Computed values

Experimentally, Th (Fm-3m) has a Sommerfeld coefficient of 4.32 mJ/(mol K²) (α, A1). According to PBEsol + spin-orbit coupling, alpha-thorium has a London magnetic penetration depth of 36 nm, a coherence length ξ of 1000 nm, an electronic specific heat coefficient γ including electron-phonon enhancement of 4.3 mJ/(K² mol of formula units), a DOS at E_F summed over both spin channels of 1.23 per eV per atom, an unscreened plasma energy ħω_pl of 6.7 eV and a ⟨v_F²⟩^(1/2) of 0.64 ×10⁶ m/s.

In the lab, Ir (Fm-3m) shows a Sommerfeld coefficient of 3.1 mJ/(mol K²) (fcc). According to r2SCAN, face-centered cubic iridium has a London magnetic penetration depth of 22 nm, a coherence length ξ of 1400 nm, an electronic specific heat coefficient γ including electron-phonon enhancement of 2.9 mJ/(K² mol of formula units), a DOS at E_F summed over both spin channels of 0.86 per eV per atom, an unscreened plasma energy ħω_pl of 10.8 eV and a ⟨v_F²⟩^(1/2) of 0.86 ×10⁶ m/s.